Mn6Fe3Co2Ni (Cm), +1.5% biaxial strain in the (001) plane by DFT-r2SCAN → maximum first-shell bond length around nickel 2.492 Å, εzz (z normal to the (001) plane) -1.219 %